First-principles data

- ScZr9Al2 intermetallic [P4/mmm, tetragonal]: DFT-r2SCAN Bader volume averaged over Sc sites 13.3 Å³, Bader volume averaged over Zr sites 22.1 Å³, Bader volume averaged over Al sites 24.9 Å³